Calculated properties

Formula; Space group; System; Theory; Calculated band gap [eV]; experiment
tetragonal BaCu2F2S2Sr; P4mm, #99; -; HSE06; 2.88; -
RuTa5W4; -; (110)-oriented film, about 9 Å thick, with Cu for the outermost Ru; HSE06; 0.00; -
Ti5Pd6Zn; Immm; -; r2SCAN; 0.00; -
tephroite (Mn2O4Si); -; -; HSE06; 3.80; -
Cs2TiSe3; Cmcm; on the lattice of Cs2ZrSe3; SCAN; 1.48; -
monoclinic C2HgN2S2; C2/m, #12; at 2 GPa; HSE06+D3; 3.44; -
Ru5Ni2; R-3m; (0001) surface, 14.8 Å film; PBEsol; 0.00; -
tetragonal CdMg2S4Zn; P-4m2, #115; -; DD-RSH-CAM+SOC; 4.15; -
orthorhombic ordered SnTe0.75S0.25; Pmn2_1, #31; -; r2SCAN+rVV10; 0.21; -
triclinic C15H17NO2; P-1, #2; -; HSE06; 4.28; -
CuCdPtO4; Imma; -; HSE06; 2.78; -
monoclinic Au2HgK6O; C2/m, #12; -; HSE06; 0.00; -
monoclinic Br5CaGeRb; C2/c, #15; -; HSE06; 4.04; -
trigonal Cl9Cu2K3Mg; P-3m1, #164; -; HSE06; 1.07; -
tetragonal C2FeMnSr; I-4m2, #119; -; r2SCAN; 0.00; -
CaRhSbO6; P-31c; -; HSE06; 0.97; -
tetragonal GeHfNa2O5; P4/nmm, #129; -; HSE06; 5.84; -
hexagonal BP; P-6m2, #187; -; HSE03; 0.00; BP (adamantine, F-43m): band gap 2.0 eV (300 K)
Rb2UTe3; C2/m; -; HSE06; 1.96; -
triclinic C5H4N2O3S2; P-1, #2; -2.4% biaxial strain in the (001) plane; CAM-B3LYP; 5.94; -
rhombohedral Nb2W5; R-3m, #166; -0.5% biaxial strain in the (0001) plane; vdW-DF3-opt2; 0.00; -
trigonal Al2MnNi3; P-3m1, #164; -; PBEsol; 0.00; -
trigonal N3Y2Zr; P-3m1, #164; (10-10) surface, 8.7 Å film; HSE06; 0.00; -
orthorhombic Al3Ru; Pmmn, #59; on the lattice of AgAl3; r2SCAN; 0.00; -
monoclinic Na2O7Ti3; P2_1/m, #11; on the r2SCAN structure; LC-ωPBE; 10.29; optical gap 3.7 eV (pristine, undoped, UV-vis diffuse reflectance)
zinc-blende Si0.5Ge0.5; F-43m, #216; -; CAM-B3LYP; 3.76; Si0.5Ge0.5 (alloy, amorphous): optical gap 1.43 eV (film, hydrogenated a-Si,Ge:H, about 50 at.% Ge, magnetron sputtered, Tauc plot)
Heusler Ru2HfSn; Fm-3m; -; HSE06; 0.36; -
monoclinic Cl3F2Pu2; C2/m, #12; -; r2SCAN+U; 0.12; -
smithsonite (CO3Zn); R-3c, #167; -; r2SCANh; 5.49; -
triclinic F6H3OP; P-1, #2; -; HSE06; 9.80; -
orthorhombic Al2GaInP3Sb; Ima2, #46; -; HSE06; 1.29; -
monoclinic Ca2Nb2O7; C2/m, #12; -; HSE06; 5.71; Ca2Nb2O7 (phase not stated): band gap 4.3 eV (powder)